DFT results

With PET-OMat-S (machine-learned potential), we obtain for NiReSn (#216) a vL (polycrystal) of 4.188 km/s, a polycrystalline transverse sound velocity of 1.892 km/s and a Debye temperature from elastic wave velocities of 245.8 K.

With PET-OMat-S (machine-learned potential), we obtain for InRh7 (#225) a vL (polycrystal) of 5.603 km/s, a polycrystalline transverse sound velocity of 3.089 km/s and a Debye temperature from elastic wave velocities of 418.4 K.